First-principles data

Y<sub>2</sub>W<sub>2</sub>O<sub>7</sub> in C2/m by r²SCAN+U -> gain of a spin spiral over the lowest collinear order 0.0 meV per magnetic atom, share of a twist's cost that competing couplings take away 10 %, angle from collinear of the spiral's nearest spins that turn 0.00 °, twist of the spin spiral 0 ° per nm
Li6MnO4 in Pnma by r²SCAN+U -> gain of a spin spiral over the lowest collinear order 4.8 meV per magnetic atom, twist of the spin spiral 437 ° per nm, period of the spin spiral 8 Å, angle from collinear of the spiral's nearest spins that turn 38 °